Simulation summary

At the HSE06 hybrid DFT level, F on O's site in amorphous InGaZnO4 (remark: this method failed its lab check; a learned potential made the glass; only 2 of 6 sites gave a value) shows a standard deviation over sites of the transition level above valence band (+1/-1) of 0.03 eV.